We ran r²SCAN on ordered Mg0.9375Zn0.0625O (space group P4/mmm, #123) and found that its energy above hull (E_hull) is 6 meV per atom, its cohesive energy per atom is 5.15 eV atom⁻¹ and its crystallographic density D_x is 3.82 g cm⁻³.
When OsNbSb (space group F-43m, #216) is calculated with r²SCAN, the shear modulus of elasticity is 80 GPa and the tensile modulus is 210 GPa.
When CdAgTl2Br5 (space group Cmc2_1, #36) is calculated with r2SCAN+rVV10, the computed E_g^dir (with SOC) is 2.54 eV.
When CuTmTe2 (space group P2/m, #10) is calculated with r²SCAN, the crystallographic density D_x is 7.40 g cm⁻³ and the ΔE vs. competing phases is 29 meV per atom.
When Pd5Rh2La4 (space group P2/m, #10) is calculated with r²SCAN, the mean Bader basin volume V_Bader of La is 20.9 Å³, the mean Bader basin volume V_Bader of Rh is 22.0 Å³ and the mean Bader basin volume V_Bader of Pd is 22.6 Å³.
When zinc-blende AlSb(100) on an orthorhombic P(010) substrate is calculated with r2SCAN+rVV10 with HSE06 band edges, the band offset VBM(AlSb) − VBM(P) is -0.00345 eV and the band offset CBM(AlSb) − CBM(P) is 1.16 eV.
When the polar orthorhombic hafnia-structured HfO2(110)/RuAl(110) interface is calculated with r2SCAN+rVV10 with HSE06 band edges, the barrier height Φ_Bn is 2.92 eV.
When V3ScB8 (space group P6/mmm, #191) is calculated with GGA-PBEsol, the DOS within ~0.4 eV of E_F is 0.300 states/eV per atom.
When ordered Ga0.25Al0.75P (space group P-43m, #215) (at T = 600 K) is calculated with r²SCAN, the 100 × F_cubic/F_harmonic at classical thermal displacements is 21, the percentage share of four-phonon interactions in the scattering of heat-conducting phonons is 12 and the coherences' conductivity κ_C as a percentage of total lattice thermal conductivity is 1.
We ran r2SCAN+rVV10 shifted to the HSE06 gap on C20H22F4I2N4O2 (space group P-1, #2) and found that its principal refractive index at 589 nm (50° from a) is 1.61, its principal refractive index at 589 nm (40° from a) is 1.83 and its n (λ = 589 nm, E at 46° to c) is 1.97.
We ran r2SCAN+rVV10 on C13H9CoNO5 (space group C2/c, #15) and found that its formation energy from the elements is -0.3 eV atom⁻¹.
When P-3m1 CaMg2As2(0001) on Fm-3m Rb2PbCl6(111) is calculated with r2SCAN+rVV10 with HSE06 band edges, the band offset VBM(CaMg2As2) − VBM(Rb2PbCl6) is 1.52 eV and the band offset CBM(CaMg2As2) − CBM(Rb2PbCl6) is 1.08 eV.